First-principles data

zircon-type HfSiO₄, vacancy-P pair (Va_{Si}–P_{Si})
functional: PBE0
remark: P_Si–v_Si(+1) can rearrange into a lower defect; P_Si–v_Si can rearrange into a lower defect; v_Si(0) can rearrange into a lower defect; v_Si can rearrange into a lower defect
binding energy (positive if they attract) (P_Si(+1) + v_Si(0) → P_Si–v_Si(+1)): 0.11 eV